Computed values

Compound	Space group	Theory	Remark	Result
HgCd$_2$O$_3$	R$\bar{3}$m	r2SCAN meta-GGA	-	conventional cell volume (hexagonal axes) 271.6 Å³; number of formula units Z 3
MnFe$_3$	P6$_3$/mmc	GGA-PBEsol	doubtful	conventional cell volume (8 atoms) 80.01 Å³; volume per atom 10.00 Å³
In$_2$S$_2$Te	Cc	vdW-DF-cx	-	conventional cell volume 587.4 Å³; number of formula units Z 4; volume per atom 29.37 Å³
CdMnV$_2$O$_6$	C2/m	r²SCAN+U	-	conventional cell volume (40 atoms) 617.2 Å³
LuScInN$_3$	Imm2	PET-OMAD-S (machine-learned potential)	-	conventional cell volume 146.0 Å³; number of atoms in the cell 12
Cl (chlorine)	I$\bar{4}$3m	rev-vdW-DF2	-	conventional cell volume 726.7 Å³; number of atoms in the cell 16
SrPdAuSi2	F222	r²SCAN+SOC	-	conventional cell volume (Z = 4) 380.9 Å³
Li$_3$MgO	Pm$\bar{3}$m	OFR2	-	conventional cell volume 67.73 Å³; number of atoms in the cell 5; volume per atom 13.55 Å³
Zr$_3$Se$_3$S$_2$Te	P1	r²SCAN+rVV10	-	conventional cell volume 234.4 Å³; number of formula units Z 1
Ca6As2PI3	C2/m	PET-OMAD-S (machine-learned potential)	-	conventional cell volume 704.8 Å³; number of atoms in the cell 24
SrLa2MgIr	P4/mmm	r2SCAN meta-GGA	-	conventional cell volume 170.6 Å³; number of atoms in the cell 5; volume per atom 34.12 Å³
InGaP$_2$	R3m	PET-MAD-S 1.6 (machine-learned potential)	-	conventional cell volume (hexagonal axes) 550.8 Å³; number of formula units Z 6
defect stannite ZnGa2Se4	I-42m	r²SCAN+D4	-	conventional cell volume 330.9 Å³; number of atoms in the cell 14
15R-ZnS	R3m	r2SCAN meta-GGA	-	conventional cell volume (hexagonal axes, 30 atoms) 586.4 Å³
ordered PSBr$_{0.5}$Cl$_{0.5}$	Pm	r²SCAN+D4	-	conventional cell volume (6 atoms) 169.6 Å³
CeHf$_3$O$_8$	P1	r2SCAN meta-GGA	-	conventional cell volume 141.6 Å³; number of formula units Z 1; volume per atom 11.80 Å³